DFT results

compound & space group & theory & result \\
\hline
AgLi$_{2}$NaS$_{2}$ & #72 & r2SCAN & hole mass (along c) 0.47 m_e; hole mass (along b) 1.1 m_e; hole mass (along a) 1.1 m_e \\
FeS$_{2}$O$_{8}$ & #146 & r²SCAN+U & hole mass (in the ab plane) 15 m_e; hole mass (along c) 31 m_e \\
ErCsGeSe$_{3}$ & #11 & r²SCAN+rVV10 & hole mass (along b) 0.44 m_e; hole mass (along [101]) 0.99 m_e; hole mass (at 13° from [10−1]) 22 m_e \\
C16H16O5S & P-1 & r²SCAN+rVV10 & hole mass (at 2° from [10−1]) 5.2 m_e; hole mass (at 11° from [101]) 42 m_e \\
F$_5$KORb$_2$Ti & I4mm & r2SCAN & hole mass (in the ab plane) 10 m_e; hole mass (along c) 14 m_e \\
PbBaI$_{4}$ & #12 & r²SCAN+rVV10 & hole mass (at 14° from a) 3.8 m_e; hole mass (across that direction) 1.0 m_e \\
TaTmEu$_{2}$O$_{6}$ & #12 & r2SCAN & hole mass (along c) 38 m_e \\
Ta$_{3}$YSe$_{6}$ & #182 & r2SCAN & hole mass (in the ab plane) 0.63 m_e; hole mass (along c) 0.41 m_e \\
C8H2O4F4·2H2O & P21/c & r²SCAN+rVV10 & hole mass (along b) 3.6 m_e; hole mass (along c) 4.4 m_e \\
VInCsCl$_{6}$ & #149 & r²SCAN+U+rVV10 & hole mass (in the ab plane) 40 m_e \\
C$_{7}$H$_{8}$CuIN$_{2}$O & #2 & r²SCAN+rVV10 & hole mass (at 11° from [1−11]) 14 m_e; hole mass (at 13° from [10−1]) 20 m_e; hole mass (at 14° from the normal to the ac plane) 45 m_e \\
AmCuBa$_{2}$O$_{6}$ & #139 & r2SCAN & hole mass (in the ab plane) 8.0 m_e \\